DFT results

Calculations on Cs2Rb2HgSb2 in R-3m with PBEsol yield a Debye temperature from elastic constants of 94.85 K.